DFT results

We ran r²SCAN+rVV10 on Bi3CLa6 [P2_1/c] and found that its average net Bader charge per La atom is 1.18 e, its average net Bader charge per C atom is -2.09 e and its average net Bader charge per Bi atom is -1.65 e.
When Ti2NbZn [I4/mmm] is calculated with HSE06, the electronic density of states near the Fermi level (within about 0.2 eV) is 0.777 states/eV per atom and the average vF is 3.579 10⁵ m/s.